First-principles data

triclinic C10H15CaNO9P2 (space group P-1) / r²SCAN+rVV10 / electron mass within layers: 18 m_e / electron density of states mass: 5.7 m_e / effective density of conduction states at 300 K: 3.4e+20 per cm³ / distance to the next conduction band: 0.29 eV / hole mass: 23 m_e / hole mass within layers: 19 m_e